N on Si's site in Ba2Si5N8 (Pmn21) (site 2a at 0 0.95 0.69) was studied in DFT-HSE06 (remark: further charges may be stable), where its (+1/0) donor level above the valence band equals 1.06 eV, its (+1/0) donor level below the conduction band equals 3.07 eV, its (0/-1) acceptor level above the valence band equals 3.11 eV and its (0/-1) acceptor level below the conduction band equals 1.02 eV.
Dy on Sr's site in Sr3SiO (Pnma) (site 4c at 0.01 0.25 0.06) was studied in DFT-HSE06 (remark: 4f levels left out), where its (+1/0) donor level above the valence band equals 0.70 eV and its (+1/0) donor level below the conduction band equals 0.00 eV.
Within r2SCAN shifted to the HSE06 gap, LiSr<sub>2</sub>OsN<sub>4</sub> (P2<sub>1</sub>/m) is found to have a refractive index n (λ → ∞) of 3.80, an optical dielectric constant of 14.5, a refractive index at a wavelength of 589 nm of 1.91, a Δn (long-wavelength limit) of 0.656, a Δn at 589 nm of 0.532 and an absorption threshold for vertical transitions at α = 1 μm⁻¹ of 0.86 eV.
ordered NiGe<sub>0.5</sub>Si<sub>0.5</sub> (P2<sub>1</sub>/m) (temp. 300 K) was studied in DFT-r2SCAN, where its ω at 50% κ<sub>ph</sub> accumulation equals 75 1/cm and its ω at 90% κ<sub>ph</sub> accumulation equals 172 1/cm.
ZrVPt<sub>6</sub> (P4/mmm) was studied in DFT-r2SCAN, where its N(E<sub>F</sub>) including spin-orbit coupling equals 0.47 per eV per atom and its E<sub>coh</sub> (SOC) equals 5.91 eV/atom.
SrMg<sub>7</sub>Zn<sub>5</sub> (Imm2) was studied in DFT-r2SCAN (remark: metallic, and in good metals electrons carry most of the heat), where its bulk modulus divided by modulus of rigidity equals 1.50, its v<sub>l</sub> equals 4.97 km s⁻¹, its sound velocity v<sub>T</sub> (shear mode) equals 2.95 km s⁻¹, its Debye velocity equals 3.27 km s⁻¹, its characteristic Debye temperature Θ equals 359 K and its minimal lattice thermal conductivity (k<sub>min</sub>) equals 0.82 W/m-K.
Within r2SCAN+rVV10, La<sub>8</sub>Ge<sub>3</sub>Te<sub>4</sub>S (R-3m) is found to have an unscreened Drude plasma energy of 2.90 eV, a lowest unscreened intraband plasma energy over electric-field directions of 2.76 eV, a lowest plasmon frequency of 0.80 eV, a width of the transparency window above the plasmon of 0.00 eV, a solar absorptance at zero transmittance of 66 % and a light transmittance τ<sub>v</sub> of a 10 nm layer of 49 %.
Within DFT-r2SCAN, Hf<sub>6</sub>C<sub>5</sub> (C2/m) is found to have a N(E<sub>F</sub>) including spin-orbit coupling of 0.21 per eV per atom and an E<sub>coh</sub> (SOC) of 7.79 eV/atom.
SrMg<sub>2</sub>Ni<sub>9</sub> (R-3m) was studied in DFT-r2SCAN, where its shear elastic modulus equals 62.9 GPa, its Young's modulus (Y) equals 163 GPa, its Poisson ratio equals 0.29, its calculated density equals 6.85 g/cc, its K equals 130 GPa and its universal anisotropy equals 0.22.
Within DFT-PBEsol, Cd2Zn5S7 (R3m) is found to have a CBM effective mass of 0.15 m₀.
Within r2SCAN+rVV10 with HSE06 band edges, the Si<sub>3</sub>Ge (112) (P-4m2) [diamond structure (110)]/CaPdF<sub>6</sub> (01-12) (R-3) heterojunction is found to have a valence band step from the substrate to the film of 3.20 eV and a conduction band step from the substrate to the film of -0.41 eV.
Within r2SCAN+rVV10 with HSE06 band edges, the C (111) (diamond structure)–Cd (0001) interface is found to have an n-type barrier height of 3.86 eV.